| Compound | Symmetry | System | observed | Method | Remark | Result |
|---|---|---|---|---|---|---|
| Ca$_2$Cu$_2$Si | C2/c, #15 | - | - | r²SCAN | - | Im ε$_{inter}$ at ħω = 0.5 eV 56; Im ε$_{inter}$ at ħω = 0.75 eV 46; Im ε$_{inter}$ at ħω = 1 eV 41; Im ε$_{inter}$ at ħω = 1.25 eV 32; Im ε$_{inter}$ at ħω = 1.5 eV 24; Im ε$_{inter}$ at ħω = 2 eV 17 |
| Zr5TiN6 | C2/m | - | - | r²SCAN | - | cell volume per atom 11.7 Å³ per atom |
| Ti10Si7 | P-31m | As substituting for Si (12-fold site), 1 in 14 | - | LDA | doubtful: it includes the strain energy of another functional's geometry | substitutional energy -0.63 eV |
| SrPt$_2$P$_2$ | P4/nmm, #129 | - | - | r²SCAN | - | calculated band gap E$_g$ 0.00 eV |
| Ca$_2$Ru$_2$GeSi | P4mm, #99 | - | - | r²SCAN | - | Im ε$_{inter}$ at ħω = 3 eV 11; Im ε$_{inter}$ at ħω = 5 eV 8.4 |
| RuIn2 | P4/mmm | - | - | r²SCAN | - | mass per unit volume 8.69 g/cm^3; E$_{compound}$ − E$_{competing}$ phases 50 meV per atom; cohesive energy per atom 3.86 eV atom⁻¹; DOS at the Fermi level 0.42 per eV per atom |
| ZrSiS(001)/InGaP$_2$(001) [zincblende (100)] stack | - | - | - | r²SCAN+rVV10 | this method failed a lab check: work of separation | work per unit area to separate the interface into two free surfaces 0.31 J m⁻² |
| Bi$_2$S$_3$(100) covered by BiOCl(001) | - | - | - | r²SCAN+rVV10 with HSE06 band edges | - | VBM of the film relative to the substrate -2.15 eV; CBM of the film relative to the substrate -0.412 eV |
| HfTaPd6 | P63/mmc | interstitial C | - | r²SCAN | - | C binding energy (one added atom) -2.08 eV; effective volume of one added carbon atom 9.9 Å³; change in total magnetic moment of the cell on adding one C atom 0.00 μB |
| AuVO$_4$ | Cc, #9 | - | - | r²SCAN+rVV10 shifted to the HSE06 gap | - | energy at which direct absorption first reaches 1 per micrometre 3.24 eV; calculated absorption onset relative to the band gap 0.24 eV; energy at which direct absorption first reaches 10 per micrometre 3.33 eV; α$_{direct}$ at λ = 589 nm 0.00 per μm; η$_{max}$ of an ideal 0.5 μm thick solar cell (direct transitions only) 2.4 % |
| Ni2GeO4 | Pnma | - | Ni2GeO4 (cubic, Fd-3m): ordered moment = 2.2 μB (for Ni, 4.2 K) | r²SCAN+U | - | maximum local magnetic moment 1.71 μB; saturation magnetization 0.00 T; energy by which FM order is favored over the best competing order -10 meV per magnetic atom |
| ZrCo$_4$Ni | F-43m, #216 | - | - | r²SCAN | - | ħω_p 3.48 eV; v$_F$,rms 2.21 ×10⁵ m/s; ρ·λ 12.9 ×10⁻¹⁶ Ω m²; current spin polarization 58 % |
| In2Se | P63/mmc | (0001) surface, 5.6 Å film | - | r²SCAN | - | average nearest-neighbor distance 3.004 angstrom; vertical distance between the film's topmost and bottommost nuclei 3.632 angstrom; shortest interatomic contact 3.004 angstrom |
| D03 FeCo$_3$ | - | - | - | r²SCAN | - | average Bader volume of Fe 10.7 Å³; average Bader volume of Co 11.3 Å³ |
| Rb$_2$K$_2$Au$_2$O | Immm, #71 | - | - | r²SCAN | - | electron DOS effective mass 0.69 mₑ; effective conduction band density of states (300 K) 1.4e+19 cm^-3; gap to the next-higher conduction band 0.92 eV; effective mass (holes) 8.7 mₑ; density of states effective mass of holes 14 mₑ; N$_V$ (300 K) 1.3e+21 cm^-3 |
| Ce2SbS5Br | P21/c | - | - | r²SCAN | - | CB effective mass m$_e$* at 2° from the a* direction 44 mₑ |
| Co4N | Pm-3m | - | - | PBEsol | - | cell volume per atom 9.9 Å³ per atom |
| La$_2$GaSi | Pmc2$_1$, #26 | - | - | MACE-MPA-0 (machine-learned potential) | - | bulk elastic modulus 51 GPa |
| V$_8$Ru | I4/mmm, #139 | - | - | r²SCAN | - | single-crystal elastic constant C11 319 GPa; single-crystal elastic constant C12 148 GPa; single-crystal elastic constant C13 164 GPa; single-crystal elastic constant C33 326 GPa; single-crystal elastic constant C44 36.0 GPa; single-crystal elastic constant C66 21.2 GPa |
| Li$_2$Pd$_3$B | P4$_3$32, #212 | - | a = 6.753 Å (filled β-Mn type) | rev-vdW-DF2 | - | lattice parameter a 6.783 angstrom |
| Mn5FeIr3 | Cmcm | (331) surface | - | r²SCAN | - | workfunction 4.74 eV |
| largely disordered ScTi/a-HfO$_2$ gate stack, interfacial oxygen 7 nm⁻² | - | - | - | r²SCAN | a learned potential made the glass | vacuum WF of the gate electrode with the dielectric removed 3.252 eV |
| baddeleyite-type TiO2 | P21/c | interstitial O, in the growth that favours it most | - | r²SCAN with HSE06 band edges | - | formation energy with the Fermi level at midgap 3.50 eV |
| Zr$_2$Ti$_2$Co$_2$In$_5$ | P2/m, #10 | - | - | r²SCAN | - | calculated band gap E$_g$ 0.00 eV |